Calculated properties

| crystal | symmetry | theory | states at the Fermi level [per eV per atom] |
|---|---|---|---|
| hexagonal Zr₅Ir₃ | P6₃/mcm | r2SCAN | 0.83 |
| monoclinic SrNiSi | P2₁/c | r2SCAN | 0.38 |
| tetragonal CaFeCoAs₂ | I4̄m2 | r2SCAN | 0.49 |
| CrCoRu | P21/m | r2SCAN | 0.80 |
| tetragonal Ti₅Co₄Rh | P4/mmm | r2SCAN | 0.58 |
| tetragonal BaCaAu₂In | I4̄m2 | r2SCAN | 0.55 |
| CaAu6In2 | C2/m | r2SCAN | 0.24 |
| tetragonal Ca₂PtZn₄Ge₃ | P4̄m2 | r2SCAN | 0.27 |
| VMo2Si | P42/mmc | r2SCAN | 0.49 |
| hexagonal Yb₂Pb | P6₃/mmc | r2SCAN | 0.58 |
| orthorhombic BiSn₂Te₄ | Fdd2 | r2SCAN+rVV10 | 0.32 |
| Co2Ni8Pd | C2/m | r2SCAN | 0.99 |
| orthorhombic W₄O₁₀(PO₄) | P2₁2₁2₁ | r2SCAN+U | 0.064 |
| tetragonal BaNiCuGe₂ | I4̄m2 | r2SCAN | 0.56 |
| rhombohedral BaSrCuGa | R3m | r2SCAN+rVV10 | 0.78 |
| Ba6MgGa2 | Immm | r2SCAN | 0.72 |
| La2AgAl | P4/mmm | r2SCAN | 0.81 |
| monoclinic Mg₅InAl | C2/c | r2SCAN | 0.35 |
| tetragonal Y₂TiPt₄Ge₃ | P4̄m2 | r2SCAN | 0.75 |
| orthorhombic CaNi₆In₆ | Immm | r2SCAN | 0.59 |
| orthorhombic ScZr₂NiAg₂Al₃ | Amm2 | r2SCAN | 0.70 |
| Ta4CTe8 | Pbam | r2SCAN+rVV10 | 0.33 |
| La3BiPO | P21/m | r2SCAN+rVV10 | 0.43 |
| orthorhombic Y₅Co₂Al₂ | Pbam | r2SCAN | 0.54 |
| CaRh3Sn6 | Cmcm | r2SCAN | 0.33 |
| tetragonal ScZrAl | P4/nmm | r2SCAN | 0.64 |
| hexagonal Sn | P6₃/mmc | r2SCAN | 0.53 |
| orthorhombic YCoAg | Cmcm | r2SCAN | 0.60 |
| CuPd2Se2 | Ibam | r2SCAN | 0.81 |
| orthorhombic Ho₂Te₅ | Cmcm | r2SCAN+rVV10 | 0.16 |
| tetragonal PdPt₆Sb | P4/mmm | r2SCAN | 1.15 |
| BaPtAuSn2 | P4/nmm | r2SCAN | 0.46 |